Computed values

spinel cadmium indate was studied in PBEsol, with HSE06's band energies, where its acoustic-phonon resistivity share ρac/ρ for electrons (nearest 5%) equals 0.00 %, its electron transport relaxation time τe equals 51 fs, its electron mobility along the highest-mobility axis (full matrix elements) equals 380 cm²/(V s), its absolute value of the Seebeck coefficient S at n = 10¹⁸ cm⁻³ (n-type, same model) equals 260 μV K⁻¹, its conduction-band density-of-states mass from the HSE06 band structure equals 0.23 m₀ and its electron mobility weighted by the density-of-states effective mass to the power 3/2 equals 41 cm²/(V s).
InSiSe3 in R-3 (carriers: electrons) was studied in PBEsol, with HSE06's band energies, where its acoustic-phonon resistivity share ρac/ρ for electrons (nearest 5%) equals 0.00 % and its conduction-band density-of-states mass from the HSE06 band structure equals 0.16 m₀.